Calculations on CuLaCaTe₃ [P2₁/m] with r2SCAN+rVV10 (remark: doubtful) yield a hole effective mass (harmonic mean over directions) of 0.638 mₑ.